DFT results

We ran r2SCAN+rVV10 on MnAlSi (space group No. 22) and found that its cell volume is 293.5 Å³, its number of formula units Z is 8 and its volume per atom is 12.23 Å³.
We ran r2SCAN+D4 on NbOCl2 (niobium oxide dichloride) (space group No. 5) and found that its cell volume (16 atoms) is 328.8 Å³.
When AlO (space group Immm) is calculated with hybrid DFT (HSE06), the cell volume (Z = 4) is 100.4 Å³.
When Rb2ZrF6 (rubidium hexafluorozirconate) (space group No. 164) is calculated with optB86b-vdW, the cell volume is 154.9 Å³, the number of atoms in the cell is 9 and the volume per atom is 17.21 Å³.
When MgCd3O4 (space group No. 65) is calculated with r2SCANh, the cell volume (16 atoms) is 195.2 Å³.
We ran DFT (r2SCAN) on LiGa2SnSb (space group No. 115) and found that its cell volume is 122.5 Å³ and its number of atoms in the cell is 5.
We ran r2SCAN+rVV10 on Ge3Se4 (space group No. 166) and found that its cell volume (hexagonal axes) is 465.4 Å³ and its number of formula units Z is 3.
We ran MACE-MPA-0 (machine-learned potential) on Ca4CSeI2 (space group No. 12) and found that its cell volume (Z = 2) is 445.9 Å³.
When BaZrN2O8 (space group P-3m1) is calculated with PBEsol0, the cell volume (Z = 1) is 156.9 Å³.
We ran DFT (r2SCAN) on InBN2 (space group No. 122) and found that its cell volume (Z = 4) is 154.3 Å³.
When In3PAs2 (space group No. 156) is calculated with r2SCAN+rVV10, the cell volume is 163.3 Å³ and the number of atoms in the cell is 6.
We ran DFT (LDA) on MgIrRuMnC (space group No. 47) (remark: not the ground state) and found that its cell volume (Z = 1) is 61.31 Å³.